Computed values

Calculations on NaLi2MnO4 (Pmn2_1) with r2SCAN+U yield a local magnetic moment on Mn of 1.58 Bohr magnetons.
With r2SCAN+rVV10, we obtain for AsIF3 (Pc) a volume of 21.2 Å³/atom.
With r2SCAN shifted to the HSE06 gap+SOC, we obtain for Pb(SCN)Cl (Pnma) a n∞ of 2.29, an optical permittivity ε_opt of 5.23, a real refractive index (589 nm) of 2.43, a birefringence in the long-wavelength limit of 0.425, a birefringence Δn at 589 nm of 0.504 and an Abbe number Vd of 12.
With r2SCAN+rVV10, we obtain for CmBr2Cl (Pm) a distance to the convex hull of 10 meV/atom, a cohesive energy per atom of 4.34 eV atom⁻¹, a ρ of 6.66 g/cm^3, a net magnetisation of 0.00 μB per formula unit and a formation enthalpy with spin-orbit coupling of -2.210 eV atom⁻¹.
Calculations on AgZnGaSe3 (I-42d) with r2SCAN+rVV10 yield a formation energy of -0.60 eV atom⁻¹.
Calculations on ZrF4 (Ccce) with r2SCAN+rVV10 yield an in-plane me* of 2.9 m0, a me* (DOS) of 7.4 m0, an effective density of states for electrons at T = 300 K of 5e+20 cm^-3, an energy distance from the lowest conduction band to the next of 0.43 eV, a hole mass of 7.3 m0 and an in-plane hole effective mass m*h,∥ of 5.2 m0.
Calculations on RbTlCuBr6 (P1) with r2SCAN+U+rVV10 yield an abs(m_spin) on Cu (SOC) of 0.47 Bohr magnetons.
Calculations on Y2MnFeO6 (P21/c) with r2SCAN+U and HSE06 yield a strongest IR peak position of 346 1/cm, an absolute infrared intensity of the most intense band of 1151 km/mol, a summed IR intensity ΣI_IR of 9725 km/mol and a highest polar longitudinal optical phonon frequency of 707 1/cm.